Calculated properties

formula, space group, functional, aggregate compressional wave velocity V_P [km s⁻¹], polycrystalline transverse sound velocity [km s⁻¹], Debye temperature Θ_D from the average sound velocity [K]
Al1 B1 Ga1 P3, No. 8, HSE06, 7.953, 4.737, 605.3
B1 Co6 Hf2, No. 225, MACE-MPA-0 (machine-learned potential), 5.098, 2.667, 387.9
Co1 In1 Ru1 Zr1, No. 216, MACE-MPA-0 (machine-learned potential), 5.175, 2.773, 363.0